{"formula": "AlAg₂Cl₆", "sg": "C2/c", "xc": "r²SCAN+rVV10", "energy above the hull (EAH) [meV/atom]": 12, "cohesive energy [eV atom⁻¹]": 3.16, "DOS at the Fermi level [per eV per atom]": 0.34, "unenhanced Sommerfeld coefficient γ [mJ/(mol K²)]": 7.11, "ρ [g/cm3]": 3.53}
{"formula": "Zn₂Pd₂La", "sg": "I4/mmm", "xc": "DFT (r2SCAN)", "energy above the hull (EAH) [meV/atom]": 33, "cohesive energy [eV atom⁻¹]": 3.68, "DOS at the Fermi level [per eV per atom]": 0.46, "unenhanced Sommerfeld coefficient γ [mJ/(mol K²)]": 5.40, "ρ [g/cm3]": 8.24}
{"formula": "Yb2MnSe4", "sg": "Fd-3m", "xc": "r²SCAN+rVV10", "energy above the hull (EAH) [meV/atom]": 76, "cohesive energy [eV atom⁻¹]": 4.26, "DOS at the Fermi level [per eV per atom]": 0.58, "unenhanced Sommerfeld coefficient γ [mJ/(mol K²)]": 9.66, "ρ [g/cm3]": 6.44, "formation energy with SOC [eV atom⁻¹]": -1.605}
{"formula": "PdScAs", "sg": "P2₁/m", "xc": "DFT (r2SCAN)", "energy above the hull (EAH) [meV/atom]": 0.0, "cohesive energy [eV atom⁻¹]": 4.87, "DOS at the Fermi level [per eV per atom]": 0.12, "unenhanced Sommerfeld coefficient γ [mJ/(mol K²)]": 0.87, "ρ [g/cm3]": 7.33}
{"formula": "HfVAl2", "sg": "P4/mmm", "xc": "DFT (r2SCAN)", "energy above the hull (EAH) [meV/atom]": 114, "cohesive energy [eV atom⁻¹]": 4.88, "DOS at the Fermi level [per eV per atom]": 0.44, "unenhanced Sommerfeld coefficient γ [mJ/(mol K²)]": 4.12, "ρ [g/cm3]": 7.07, "formation energy with SOC [eV atom⁻¹]": -0.331}
{"formula": "Cs2NiICl6", "sg": "I4/mmm", "xc": "r²SCAN+U+rVV10", "energy above the hull (EAH) [meV/atom]": 131, "DOS at the Fermi level [per eV per atom]": 0.09, "unenhanced Sommerfeld coefficient γ [mJ/(mol K²)]": 2.0, "ρ [g/cm3]": 3.58, "formation energy with SOC [eV atom⁻¹]": -1.256}
{"formula": "Ga₃Ni₁₃Ge₆", "sg": "P3₁21", "xc": "DFT (r2SCAN)", "energy above the hull (EAH) [meV/atom]": 4, "cohesive energy [eV atom⁻¹]": 4.50, "DOS at the Fermi level [per eV per atom]": 0.42, "unenhanced Sommerfeld coefficient γ [mJ/(mol K²)]": 21.6, "ρ [g/cm3]": 8.87, "lab value": "density 8.74 g/cm³ (X-ray density, X-ray diffraction)"}
{"formula": "Ga₆Au₈Ag", "sg": "R3̄", "xc": "DFT (r2SCAN)", "energy above the hull (EAH) [meV/atom]": 43, "cohesive energy [eV atom⁻¹]": 3.30, "DOS at the Fermi level [per eV per atom]": 0.27, "unenhanced Sommerfeld coefficient γ [mJ/(mol K²)]": 9.4, "ρ [g/cm3]": 12.42, "formation energy with SOC [eV atom⁻¹]": -0.158}
{"formula": "CaMg3Pd", "sg": "Cmmm", "xc": "DFT (r2SCAN)", "energy above the hull (EAH) [meV/atom]": 9, "cohesive energy [eV atom⁻¹]": 2.65, "DOS at the Fermi level [per eV per atom]": 0.51, "unenhanced Sommerfeld coefficient γ [mJ/(mol K²)]": 6.00, "ρ [g/cm3]": 3.13}
{"formula": "Cu₂Mg₂LaGe₂", "sg": "R3̄m", "xc": "DFT (r2SCAN)", "energy above the hull (EAH) [meV/atom]": 30, "cohesive energy [eV atom⁻¹]": 3.73, "DOS at the Fermi level [per eV per atom]": 0.23, "unenhanced Sommerfeld coefficient γ [mJ/(mol K²)]": 3.85, "ρ [g/cm3]": 5.77}
{"formula": "PtSrGe", "sg": "P2₁3", "xc": "DFT (r2SCAN)", "energy above the hull (EAH) [meV/atom]": 0.0, "cohesive energy [eV atom⁻¹]": 4.78, "DOS at the Fermi level [per eV per atom]": 0.18, "unenhanced Sommerfeld coefficient γ [mJ/(mol K²)]": 1.29, "ρ [g/cm3]": 8.11, "formation energy with SOC [eV atom⁻¹]": -0.977}
{"formula": "Zn₂AuAg₆", "sg": "C2/m", "xc": "DFT (r2SCAN)", "energy above the hull (EAH) [meV/atom]": 15, "cohesive energy [eV atom⁻¹]": 2.68, "DOS at the Fermi level [per eV per atom]": 0.26, "unenhanced Sommerfeld coefficient γ [mJ/(mol K²)]": 5.49, "ρ [g/cm3]": 10.84, "formation energy with SOC [eV atom⁻¹]": -0.057}
{"formula": "Rh₂Se₃", "sg": "Pbcn", "xc": "DFT (r2SCAN)", "energy above the hull (EAH) [meV/atom]": 0.0, "cohesive energy [eV atom⁻¹]": 4.20, "DOS at the Fermi level [per eV per atom]": 0.06, "unenhanced Sommerfeld coefficient γ [mJ/(mol K²)]": 0.75, "ρ [g/cm3]": 8.02}
{"formula": "GaPt₄La₂Si₃", "sg": "P4̄m2", "xc": "DFT (r2SCAN)", "energy above the hull (EAH) [meV/atom]": 2, "cohesive energy [eV atom⁻¹]": 5.91, "DOS at the Fermi level [per eV per atom]": 0.48, "unenhanced Sommerfeld coefficient γ [mJ/(mol K²)]": 11.2, "ρ [g/cm3]": 10.84, "formation energy with SOC [eV atom⁻¹]": -1.155}
{"formula": "Fe₄DyGe₂", "sg": "P4₂/mnm", "xc": "DFT (r2SCAN)", "energy above the hull (EAH) [meV/atom]": 67, "DOS at the Fermi level [per eV per atom]": 0.50, "unenhanced Sommerfeld coefficient γ [mJ/(mol K²)]": 8.26, "ρ [g/cm3]": 8.33, "net non-4f magnetic moment [μB per formula unit]": 9.86}
{"formula": "BaAu2Ge2", "sg": "P4/nmm", "xc": "DFT (r2SCAN)", "energy above the hull (EAH) [meV/atom]": 8, "cohesive energy [eV atom⁻¹]": 3.85, "DOS at the Fermi level [per eV per atom]": 0.41, "unenhanced Sommerfeld coefficient γ [mJ/(mol K²)]": 4.85, "ρ [g/cm3]": 9.88, "formation energy with SOC [eV atom⁻¹]": -0.542}
{"formula": "PtAu8", "sg": "I4/mmm", "xc": "DFT (r2SCAN)", "energy above the hull (EAH) [meV/atom]": 5, "cohesive energy [eV atom⁻¹]": 3.67, "DOS at the Fermi level [per eV per atom]": 0.26, "unenhanced Sommerfeld coefficient γ [mJ/(mol K²)]": 5.58, "ρ [g/cm3]": 18.96, "formation energy with SOC [eV atom⁻¹]": 0.004}
{"formula": "CaRh2Al", "sg": "P4/mmm", "xc": "DFT (r2SCAN)", "energy above the hull (EAH) [meV/atom]": 99, "cohesive energy [eV atom⁻¹]": 4.82, "DOS at the Fermi level [per eV per atom]": 0.37, "unenhanced Sommerfeld coefficient γ [mJ/(mol K²)]": 3.48, "ρ [g/cm3]": 7.01}
{"formula": "Ni₁₂DyB₆", "sg": "R3̄m", "xc": "DFT (r2SCAN)", "energy above the hull (EAH) [meV/atom]": 0.0, "DOS at the Fermi level [per eV per atom]": 0.47, "unenhanced Sommerfeld coefficient γ [mJ/(mol K²)]": 20.9, "ρ [g/cm3]": 8.28}
{"formula": "BiGaIn₄", "sg": "P4/mmm", "xc": "DFT (r2SCAN)", "energy above the hull (EAH) [meV/atom]": 113, "cohesive energy [eV atom⁻¹]": 2.37, "DOS at the Fermi level [per eV per atom]": 0.44, "unenhanced Sommerfeld coefficient γ [mJ/(mol K²)]": 6.24, "ρ [g/cm3]": 7.81, "formation energy with SOC [eV atom⁻¹]": 0.077}
{"formula": "Nb2Ni9Zn", "sg": "P4/mmm", "xc": "DFT (r2SCAN)", "energy above the hull (EAH) [meV/atom]": 14, "cohesive energy [eV atom⁻¹]": 4.92, "DOS at the Fermi level [per eV per atom]": 0.18, "unenhanced Sommerfeld coefficient γ [mJ/(mol K²)]": 4.9, "ρ [g/cm3]": 9.23}
{"formula": "Ni₃Th₇", "sg": "P6₃mc", "xc": "DFT (r2SCAN)", "energy above the hull (EAH) [meV/atom]": 0.0, "cohesive energy [eV atom⁻¹]": 5.81, "DOS at the Fermi level [per eV per atom]": 1.08, "unenhanced Sommerfeld coefficient γ [mJ/(mol K²)]": 25.4, "ρ [g/cm3]": 11.54, "formation energy with SOC [eV atom⁻¹]": -0.272}
{"formula": "Zn₁₃Mg", "sg": "Fm3̄c", "xc": "DFT (r2SCAN)", "energy above the hull (EAH) [meV/atom]": 29, "cohesive energy [eV atom⁻¹]": 1.50, "DOS at the Fermi level [per eV per atom]": 0.12, "unenhanced Sommerfeld coefficient γ [mJ/(mol K²)]": 3.9, "ρ [g/cm3]": 6.70}
{"formula": "Pt₁₄MnTa", "sg": "P4/mmm", "xc": "DFT (r2SCAN)", "energy above the hull (EAH) [meV/atom]": 36, "cohesive energy [eV atom⁻¹]": 6.02, "DOS at the Fermi level [per eV per atom]": 1.06, "unenhanced Sommerfeld coefficient γ [mJ/(mol K²)]": 40.0, "ρ [g/cm3]": 20.13, "formation energy with SOC [eV atom⁻¹]": -0.335}